Within RPBE, +1.5%-strained Au3Pd/Pd/Pt(111) at 400 °C and 10000 Pa is found to have a lowest swap energy with the first subsurface layer of 0.31 eV, an energy barrier for O + H of 0.72 eV and an activation barrier for OH + H of 0.52 eV.